formula & symmetry & system & method & remark & thermoelectric power at 300 K and a carrier density of 1e+18 cm⁻³ [μV K⁻¹] & thermoelectric power at 300 K and a carrier density of 1e+19 cm⁻³ [μV K⁻¹] & thermoelectric power at 300 K and a carrier density of 1e+20 cm⁻³ [μV K⁻¹] & thermoelectric power at 300 K and a carrier density of 1e+21 cm⁻³ [μV K⁻¹] \\
\hline
Ag$_2$ZnSnTe$_3$S & Cm, #8 & holes & HSE06 + spin-orbit coupling & - & 384 & 216 & 110 & 50 \\
silica & Cmc2$_1$, #36 & holes & r²SCAN + spin-orbit coupling & The holes are so heavy that they may hop rather than move in bands, which the calculation assumes & 708 & 509 & 312 & 127 \\
SrGaSn & P6$_3$/mmc, #194 & holes & r²SCAN + spin-orbit coupling & The undoped crystal's own electrons and holes change the coefficient by 10 μV/K or more up to 10²¹ per cm³ at 300 K, up to 10²¹ at 600 K and up to 10²¹ at 900 K, and the second set's often at heavier doping and lower temperature too. Those values, of which some even have their sign reversed, hang on the overlap, and on giving electrons and holes the same relaxation time. r2SCAN can close a real gap. HSE06 gives these bands no gap & -10 & -10 & -10 & 0 \\
Ta$_2$W$_2$O$_{11}$ & R$\bar{3}$m, #166 & electrons & HSE06 + spin-orbit coupling & - & -460 & -267 & -105 & -40 \\